First-principles data

Crystal; Space group; System; Theory; Result
Ag₂SSnTe₃Zn; Cm; n-type carriers; HSE06+SOC; "thermoelectric power (TEP) at 300 K with doping of 1e+18 per cubic centimetre -212 μV K⁻¹; thermoelectric power (TEP) at 300 K with doping of 1e+19 per cubic centimetre -97 μV K⁻¹; thermoelectric power (TEP) at 300 K with doping of 1e+20 per cubic centimetre -57 μV K⁻¹"
monoclinic fergusonite lutetium niobate; -; n-type carriers; r2SCAN+SOC; "thermoelectric power (TEP) at 300 K with doping of 1e+18 per cubic centimetre -687 μV K⁻¹; thermoelectric power (TEP) at 300 K with doping of 1e+19 per cubic centimetre -489 μV K⁻¹; thermoelectric power (TEP) at 300 K with doping of 1e+20 per cubic centimetre -297 μV K⁻¹; thermoelectric power (TEP) at 300 K with doping of 1e+21 per cubic centimetre -142 μV K⁻¹"